Calculated properties

1. Zr-Ta-Ir-Rh compound Zr<sub>6</sub>Ta<sub>3</sub>Ir<sub>2</sub>Rh in Cmmm, under biaxial strain of +2.25% in the (100) plane: PBEsol longest distance from Ta to its first shell of neighbours 3.487 Å, strain normal to the (100) plane -2.195 %
2. Ti<sub>2</sub>Ta<sub>2</sub>Nb<sub>2</sub>C<sub>3</sub> (titanium tantalum niobium carbide) in C2/m, under biaxial strain of +0.75% in the (001) plane: r2SCAN longest distance from Ta to its first shell of neighbours 2.189 Å, strain normal to the (001) plane -0.574 %